Compound & Space group & Method & Sizes of spin moments without 4f moments (with spin-orbit coupling, Cr) [μB] \\
\hline
ErCrTeO6 & P-31c & r²SCAN+U & 2.42 \\